Within DFT (r2SCAN), tetragonal PuSrGe (P4/nmm, no. 129) is found to have a μ_Sr of 0.04 μB, a μ_Pu of 5.34 μB and a μ_Ge of -0.20 μB.

orthorhombic VMnRb2S4 (Fddd, no. 70) was studied in hybrid DFT (HSE06), where its theoretical bandgap energy equals 1.82 eV.

orthorhombic Pd5SrGe3 (Cmcm, no. 63) was studied in DFT (r2SCAN), where its absorption cross section per unit volume of a small sphere in water from 400 to 700 nm equals 21 μm²/μm³ and its absorption cross section per unit volume of a small sphere in water from 700 to 1350 nm equals 5.1 μm²/μm³.

Within r2SCAN+rVV10, monoclinic C13H18N2O4 (Cc, no. 9) is found to have an elastic tensor component C44 of 3.0 GPa, an elastic tensor component C55 of 8.9 GPa, an elastic tensor component C66 of 4.5 GPa, an elastic tensor component C15 of 0.1 GPa, an elastic tensor component C25 of -1.0 GPa and an elastic tensor component C35 of -9.2 GPa.

Within DFT (r2SCAN), Sc4MnRu3 (I4/mmm) is found to have a theoretical bandgap energy of 0.00 eV.

hexagonal Fe6Ge2B (P-62m, no. 189) was studied in DFT (r2SCAN), where its E_f equals -0.10 eV per atom.

Within r2SCAN+rVV10, monoclinic Y4GeBiSe2 (P2/m, no. 10) is found to have an elastic tensor component C44 of 58.8 GPa, an elastic tensor component C55 of 56.6 GPa, an elastic tensor component C66 of 48.6 GPa, an elastic tensor component C15 of -17.9 GPa, an elastic tensor component C25 of 16.4 GPa and an elastic tensor component C35 of 2.5 GPa.

tetragonal Sn3Sr (P4mm, no. 99) was studied in DFT (r2SCAN), where its Bader volume averaged over Sr sites equals 20.1 Å^3 and its Bader volume averaged over Sn sites equals 33.4 Å^3.

Within r2SCAN with HSE06 band edges, Li_Zn in tetragonal Sn2ZnBeAs4 (I-4, no. 82) (in the growth that favours it most) is found to have a defect formation energy of the 0 charge state for EF at the valence band edge of 0.79 eV and a defect formation energy of the -1 charge state for EF at the valence band edge of 0.81 eV.

tetragonal Zn4AgSr2Si3 (P-4m2, no. 115) was studied in DFT (r2SCAN), where its absorption cross section per unit volume of a small sphere in water from 400 to 700 nm equals 11 μm²/μm³ and its absorption cross section per unit volume of a small sphere in water from 700 to 1350 nm equals 8.0 μm²/μm³.

monoclinic SiGe (C2/m, no. 12) was studied in hybrid DFT (HSE06), where its theoretical bandgap energy equals 1.07 eV. Experiment gives Si0.5Ge0.5 (alloy, amorphous) an optical gap of 1.43 eV (film, hydrogenated a-Si,Ge:H, about 50 at.% Ge, magnetron sputtered, Tauc plot).

tetragonal In8AuLa2 (P4/mmm, no. 123) was studied in DFT (r2SCAN) (remark: metallic, and in good metals electrons carry most of the heat), where its bulk-to-shear modulus ratio equals 2.21, its speed of longitudinal sound waves equals 3.41 km s⁻¹, its S-wave velocity VS equals 1.81 km s⁻¹, its mean sound velocity vm equals 2.03 km s⁻¹, its θ_Debye equals 203 K and its κ_min equals 0.44 W/(m K).

monoclinic IrCs2H4F10 (P2_1/c, no. 14) was studied in DFT (r2SCAN), where its μ_Ir equals 0.51 μB.

The (11-1) face of monoclinic V2IrO6 (P2_1/c, no. 14) was studied in DFT (r2SCAN), where its surface energy σ equals 0.77 J m⁻².

The (010) face of monoclinic CuBiO2 (C2/m, no. 12) (CuBiO2 termination above CuBiO2) was studied in DFT (r2SCAN), where its outward displacement of the outermost Bi atoms relative to the slab centre equals -0.13 Å.

Within hybrid DFT (HSE06), monoclinic NbInCaO5 (C2/c, no. 15) is found to have a high-frequency dielectric constant ε∞ of 3.83, a refraction index of 1.96, a linear birefringence of 0.072, an optical reflectivity at photon energies below Eg of 0.105 and an electronic polarizability volume of 14.0 Å³ per formula unit.